Simulation summary

A hydrogen monovacancy (V_H) in C4H6N7NaO2 [P21/c, monoclinic] (Wyckoff 4e, x = 0.49, y = 0.59, z = 0.25, equilibrated with the competing phases the compound would decompose into) was studied in r2SCAN+rVV10 with HSE06 band edges, where its defect formation energy at mid-gap equals 1.18 eV.

Within r2SCAN with HSE06 band edges, the hydrogen interstitial (H_i) in InLaS3 [Pnma, orthorhombic] (under the most favorable growth conditions for the defect) is found to have a defect formation energy at mid-gap of 1.00 eV.